Computed values

(NH4)3Zr2(SO4)F9·2H2O (C2/m) was studied in r2SCAN+rVV10, where its electron effective mass along the b axis equals 32 m_e and its electron effective mass along the a axis equals 42 m_e.